At the r2SCAN level, CaHf$_{4}$O$_{9}$ (I$\bar{4}$) shows a volume of the unit cell (Z = 2) of 331.2 Å³ and a volume per atom of 11.83 Å³. According to PBE, V (Im-3m) has a unit cell volume (2 atoms) of 26.93 Å³. According to PBEsol, ordered In$_{0.5}$Al$_{0.5}$Sb (R3m) has a unit cell volume (hexagonal axes) of 382.5 Å³ and a number of atoms in the cell of 12. At the r2SCAN level, Ca$_{2}$Pd$_{6}$H (Fm$\bar{3}$m) shows a unit cell volume of 554.4 Å³ and a number of atoms in the cell of 36. At the PBEsol level, Pt$_{5}$Pd (P4/mmm) shows a unit cell volume of 89.60 Å³, a number of atoms in the cell of 6 and a volume per atom of 14.93 Å³. At the r2SCAN+rVV10 level, LiAcSnSe$_{3}$ (P2$_{1}$/m) shows a cell volume V of 336.1 Å³ and a number of atoms in the cell of 12. According to MACE-MPA-0 (machine-learned potential), Ta2MoIr3 (Pmc21) has a unit cell volume (Z = 2) of 188.8 Å³. At the LDA level, MoTiC$_{2}$ (P$\bar{3}$m1) shows a unit cell volume of 41.08 Å³, a number of formula units Z of 1 and a volume per atom of 10.27 Å³. According to PET-OMat-S (machine-learned potential), Ta2Nb2AsP3 (C2) has a cell volume V of 263.3 Å³ and a number of atoms in the cell of 16. According to r2SCAN+U+rVV10, Rb$_{2}$MnInI$_{6}$ (P$\bar{1}$) has a cell volume V (20 atoms) of 804.4 Å³. According to r2SCAN, ErFeIr (Imma) has a unit cell volume of 202.6 Å³ and a number of atoms in the cell of 12. According to r2SCAN, WC-type ZrTe has a unit cell volume (2 atoms) of 48.70 Å³ and a volume per atom of 24.35 Å³.